First-principles data

AlSe (aluminium monoselenide) [P63/mmc], holes; r²SCAN+SOC; maximum power factor divided by relaxation time at 300 K: 9.2 ×10¹⁰ W/(m K² s)
Nb2O3 [R-3], electrons; r²SCAN+SOC (remark: The undoped crystal's own electrons and holes change the coefficient by 10 μV/K or more up to 10¹⁹ per cm³ at 300 K, up to 10²¹ at 600 K and up to 10²¹ at 900 K, and the second set's often at heavier doping and lower temperature too. Those values, of which some even have their sign reversed, hang on the gap, and on giving electrons and holes the same relaxation time. r2SCAN usually makes a gap too narrow. HSE06 gives these bands a gap of 0.49 eV; The electrons are so heavy that they may hop rather than move in bands, which the calculation assumes); maximum power factor divided by relaxation time at 300 K: 12 ×10¹⁰ W/(m K² s); maximum power factor divided by relaxation time at 600 K: 13 ×10¹⁰ W/(m K² s); maximum power factor divided by relaxation time at 900 K: 6.2 ×10¹⁰ W/(m K² s)
Sr2BiScO6 [P21/c], holes; HSE06+SOC; maximum power factor divided by relaxation time at 300 K: 31 ×10¹⁰ W/(m K² s)
LaF3 (lanthanum(III) fluoride) [P63cm], negative charge carriers (e⁻); r²SCAN+SOC (remark: The electrons are so heavy that they may hop rather than move in bands, which the calculation assumes); maximum power factor divided by relaxation time at 300 K: 2.3 ×10¹⁰ W/(m K² s); maximum power factor divided by relaxation time at 600 K: 1.2 ×10¹⁰ W/(m K² s); maximum power factor divided by relaxation time at 900 K: 0.81 ×10¹⁰ W/(m K² s)